DFT results

1. Fe3Hf (R-3m, No. 166): r²SCAN with spin-orbit coupling, self-consistent self-consistent anisotropy constant K in r2SCAN -0.69 MJ/m³, self-consistent anisotropy energy per magnetic atom in r2SCAN -0.080 meV
2. Fe7OsPt8 (I4/mmm, No. 139): r²SCAN with spin-orbit coupling, self-consistent self-consistent anisotropy constant K in r2SCAN 11.94 MJ/m³, self-consistent anisotropy energy per magnetic atom in r2SCAN 2.388 meV